Simulation summary

GaPSe$_{2}$S$_{2}$ (P222, orthorhombic)
functional: the Bethe-Salpeter equation for an X-ray absorption spectrum (on r2SCAN's bands)
BSE absorption cross-section at the first S K-edge peak: 0.31 Mb

Sn$_{2}$TeS$_{6}$ (P-31m, trigonal), Cl at the S position (Cl$_\text{S}$), 1 of 18 replaced
functional: r2SCAN+D3(BJ)
a: 6.469 Å
cell parameter along the c axis: 5.985 Å
mean dopant-site bond length (CN = 3): 2.795 Å
atomic volume change ΔΩ/Ω$_{0}$: 1.151 %

Tl$_{5}$Hg$_{2}$I$_{4}$Br$_{5}$ (I4/mcm, tetragonal)
functional: r2SCAN+rVV10
thallium 6s occupation number per atom: 1.9
normalized first moment of the occupied Tl 6s projected density of states about the VBM: -3.64 eV
thallium 6p occupation number per atom: 0.9
mercury 5d occupation number per atom: 10
normalized first moment of the occupied Hg 5d projected density of states about the VBM: -6.09 eV
iodine 5p occupation number per atom: 5.3

Rh$_{2}$CoPtAl$_{4}$ intermetallic (R-3m, rhombohedral)
functional: DFT-PBEsol
bulk modulus B$_{0}$: 201 GPa

SrCuPb intermetallic (I4$_{1}$md, tetragonal), at the lattice parameters of SrCuGe
functional: PET-MAD-S 1.6 (machine-learned potential)
lowest Γ-point phonon frequency excluding acoustic modes (imaginary reported as negative): 53.78 cm^-1

Nb$_{2}$V$_{3}$Ga intermetallic (P6$_{3}$/mmc, hexagonal)
functional: DFT-r2SCAN
ΔH$_{f}$: -0.19 eV atom⁻¹

Mg$_{2}$AgSn intermetallic (P4/mmm, tetragonal)
functional: DFT-r2SCAN
electronic density of states at the Fermi level N(E$_{F}$): 0.33 per eV per atom

La6CoIn2 (C2/m)
functional: DFT-r2SCAN
mean atomic volume: 31.8 Å^3/atom

SrGaSi (strontium gallium silicide) (P-6m2, hexagonal)
functional: DFT-r2SCAN
ρ (I ∥ a) at 300 K: 160 μΩ·cm
ρ (I ∥ c) at 300 K: 710 μΩ·cm

Ag$_{2}$GeTe$_{3}$ (Cmc2$_{1}$, orthorhombic), temperature: 300 K
functional: r2SCAN+rVV10
phonon frequency below which 50% of the heat is carried for a grain size of 100 nm: 30 cm^-1
phonon frequency below which 90% of the heat is carried for a grain size of 100 nm: 83 cm^-1

AuOF (R-3, rhombohedral), Tm at the Au position (Tm$_\text{Au}$), equilibrated with the crystal's decomposition phases
functional: r2SCAN with HSE06 band edges
defect formation energy with E$_{F}$ halfway between the VBM and CBM: 3.16 eV

Fr$_{2}$CrS$_{2}$ (francium chromium sulfide) (Ibam, orthorhombic)
functional: r2SCAN+rVV10
average atomic basin volume of francium from Bader analysis: 42.3 Å3
average atomic basin volume of chromium from Bader analysis: 13.2 Å3
average atomic basin volume of sulfur from Bader analysis: 34.3 Å3

Nb$_{4}$SiSb$_{2}$ (I4/mcm, tetragonal)
functional: DFT-r2SCAN
ħω_p: 3.09 eV
rms Fermi velocity ⟨v_F²⟩^(1/2): 3.39 ×10⁵ m/s
ρλ: 19.1 ×10⁻¹⁶ Ω m²
ħω_p,min: 2.66 eV
highest plasma frequency ω$_{p}$ in any direction: 3.82 eV
figure of merit ρλ along the optimal transport axis: 14.3 ×10⁻¹⁶ Ω m²

Na$_{2}$UTaO$_{6}$ (sodium uranium tantalum oxide) (P4mm, tetragonal)
functional: r2SCAN+U
E above hull: 69 meV atom⁻¹
crystal density: 6.60 g/cm³

TiCr$_{2}$Mn intermetallic (F-43m, cubic)
functional: DFT-r2SCAN
mean atomic volume: 13.3 Å^3/atom

DyNpPo$_{4}$ (Imm2, orthorhombic)
functional: r2SCAN+rVV10
polonium 6p occupation number per atom: 4.3
occupied Po 6p band center relative to the Fermi level: -2.23 eV

YSc2In3Se6 (C2/m)
functional: r2SCAN+rVV10 shifted to the HSE06 gap
theoretical blueshift of the absorption onset from the bandgap: 1.00 eV
E$_{onset}$ (direct absorption, α = 10/μm): 2.28 eV
direct optical absorption coefficient α at λ = 589 nm: 6.5 per μm
photovoltaic efficiency limit of a 0.5 μm film from direct optical transitions: 9.1 %

Sr$_{2}$AgAuBi$_{2}$ intermetallic (P-6m2, hexagonal)
functional: r2SCAN+rVV10
optical dielectric constant (real part, 633 nm): 28
imaginary part of the dielectric function at 633 nm: 22

PdAu$_{2}$Sn$_{4}$ intermetallic (R-3m, rhombohedral)
functional: optPBE-vdW
density of states N(E) averaged over approximately E$_{F}$ ± 0.2 eV: 0.426 states/eV per atom

Al2HfO5 (Cmcm), holes
functional: r2SCAN + SOC
900 K Seebeck coefficient when doped to 1e+18 carriers per cubic centimeter: 801 μV/K
900 K Seebeck coefficient when doped to 1e+19 carriers per cubic centimeter: 602 μV/K
900 K Seebeck coefficient when doped to 1e+20 carriers per cubic centimeter: 406 μV/K
900 K Seebeck coefficient when doped to 1e+21 carriers per cubic centimeter: 220 μV/K

La$_{3}$CuAl$_{3}$Ge$_{2}$ (lanthanum copper aluminum germanide) (P-62m, hexagonal)
functional: PET-MAD-S 1.6 (machine-learned potential)
Hill shear modulus: 25.97 GPa
VRH Young's modulus: 68.96 GPa
elastic stiffness coefficient c$_{11}$: 76.39 GPa
elastic stiffness coefficient c$_{12}$: 52.78 GPa
elastic stiffness coefficient c$_{13}$: 58.26 GPa
elastic stiffness coefficient c$_{33}$: 133.7 GPa

As$_{10}$Se$_{60}$Te$_{30}$ glass
functional: r2SCAN+rVV10
remark: a learned potential made the glass; this method failed its lab check; its conductivities tend to be low
vibrational thermal conductivity at 100 K in the Allen–Feldman model: 0.127 W/(m K)
vibrational thermal conductivity at 150 K in the Allen–Feldman model: 0.132 W/(m K)
vibrational thermal conductivity at 200 K in the Allen–Feldman model: 0.134 W/(m K)
vibrational thermal conductivity at 250 K in the Allen–Feldman model: 0.135 W/(m K)
vibrational thermal conductivity at 400 K in the Allen–Feldman model: 0.136 W/(m K)
vibrational thermal conductivity at 500 K in the Allen–Feldman model: 0.136 W/(m K)

MoRh$_{2}$Zn$_{2}$ intermetallic (Cmmm, orthorhombic)
functional: DFT-r2SCAN
ħω_p: 5.56 eV
rms Fermi velocity ⟨v_F²⟩^(1/2): 6.04 ×10⁵ m/s
ρλ: 10.1 ×10⁻¹⁶ Ω m²
ħω_p,min: 5.10 eV
highest plasma frequency ω$_{p}$ in any direction: 5.92 eV
figure of merit ρλ along the optimal transport axis: 8.90 ×10⁻¹⁶ Ω m²

Yb$_{3}$Si$_{5}$(10-10) (P-62m) deposited on As$_{2}$Te$_{3}$(100) (C2/m)
functional: r2SCAN+rVV10 with HSE06 band edges
remark: this method failed a lab check: a barrier's change between two metals on one substrate
n-type Schottky barrier: 0.224 eV
p-type Schottky barrier: 0.441 eV

Cs$_{2}$CuICl$_{6}$ (I4/mmm, tetragonal)
functional: DFT-HSE06
theoretical direct band gap: 0.80 eV
theoretical band gap with SOC: 0.53 eV
theoretical minimum direct band gap with spin-orbit coupling: 0.59 eV

InAsS$_{3}$ (Cmc2$_{1}$, orthorhombic)
functional: r2SCAN+rVV10
remark: elastically unstable
elastic stiffness constant C$_{44}$: -6.7 GPa
elastic stiffness constant C$_{55}$: 34.7 GPa
elastic stiffness constant C$_{66}$: 16.6 GPa

Ca$_{3}$BAsO$_{3}$ (P6$_{3}$/mmc, hexagonal)
functional: DFT-PBEsol
electron band mass: 0.26 m_0

rutile GeO2 (P42/mnm), S on O's site, in the growth that favours it most
functional: r2SCAN with HSE06 band edges
defect formation energy with E$_{F}$ halfway between the VBM and CBM: 3.87 eV

YbBrCl$_{2}$ (C2/m, monoclinic)
functional: r2SCAN+rVV10
normalized first moment of the occupied Cl 3p projected density of states about the VBM: -1.74 eV

Mn5Si3O12 (Ia-3d)
functional: HSE06+D3
remark: D3 may have made this false
theoretical band gap: 2.91 eV

aluminium, (10-11)-oriented slab, ~11 Å thick, outermost Al replaced by Cu
functional: BEEF-vdW
density of states N(E) averaged over approximately E$_{F}$ ± 0.2 eV: 0.390 states/eV per atom

monoclinic calcium pyroniobate, temperature: 600 K
functional: DFT-r2SCAN
κ$_{ph}$: 1.8 W/(m K)
k$_{L}$ (no isotope scattering): 1.8 W/(m K)
lattice thermal conductivity at a crystallite size of 100 nm: 1.7 W/(m K)
lattice component of thermal diffusivity: 0.58 mm²/s
ρc_v: 3.02 MJ/(m³ K)
heat-capacity-weighted relative anharmonic linewidth (% of phonon frequency): 6.5